Calculated properties

crystal; space group; system; functional; remark; result
film of Ta (100) [Im-3m] on OsAl2 (001) [I4/mmm], coincidence cell 2; -; -; r2SCAN+rVV10; this method failed a lab check: work of separation; ideal work of separation 4.59 J/m^2
BiY3S6; P21/m; (100) surface; r2SCAN meta-GGA; -; surface energy 0.46 J/m^2
Mn4GaSnC2; P-6m2; -; r2SCAN meta-GGA; -; size of the spin moment per carbon atom with spin-orbit interaction included 0.30 μB
C14H16O4; P-1; -; r2SCAN+rVV10; -; average volume per atom 8.6 Å³/atom